Calculated properties

DFT-PBEsol run on RhSe2 (Pnma) finished: ωp (E ∥ a) = 1.5 eV, b-axis plasma energy = 1.7 eV, ħω_p,c = 1.7 eV
DFT-HSE06 run on AgP2S6Sc (P-31c), chlorine at the sulfur position (remark: further charges may be stable) finished: E(1-/1+) - E_VBM = 1.57 eV, E_CBM - E(1-/1+) = 1.39 eV
r²SCAN+rVV10 run on Hf(0001)/PbZrO3(100) (remark: this method failed a lab check: work of separation) finished: ideal work of separation (W_sep) = 1.34 J m⁻²
r²SCAN+rVV10 run on Bi6Ca5Sr5 (Amm2) finished: computed energy gap = 0.00 eV
PET-OMat-S (machine-learned potential) run on CaInIrTi (F-43m) (remark: without LO-TO splitting) finished: highest phonon wavenumber at q = 0 (without LO–TO splitting) = 253 cm⁻¹
RPA+ on HSE06's orbitals run on diamond-cubic Si, migration of the manganese interstitial, q=+1, unpaired electrons: 4 finished: activation energy for 3D migration = 0.67 eV
DFT-r2SCAN run on Cu2CdSiSe1.5S2.5 (Pmn21), random alloy finished: average first-neighbour Cu–Se interatomic distance = 2.43 angstrom, average first-neighbour Cu–S interatomic distance = 2.30 angstrom, average first-neighbour Cd–Se interatomic distance = 2.64 angstrom, average first-neighbour Cd–S interatomic distance = 2.57 angstrom, average first-neighbour Si–Se interatomic distance = 2.29 angstrom, average first-neighbour Si–S interatomic distance = 2.15 angstrom
DFT-r2SCAN run on CsRbHfF6 (P-31c) finished: 5p orbital population per Cs atom (occupied states) = 6.0, mean energy of the filled cesium 5p states measured from the valence band edge = -3.93 eV, 4p orbital population per Rb atom (occupied states) = 6.0, mean energy of the filled rubidium 4p states measured from the valence band edge = -6.42 eV, 5d orbital population per Hf atom (occupied states) = 1.5, mean energy of the filled hafnium 5d states measured from the valence band edge = -1.76 eV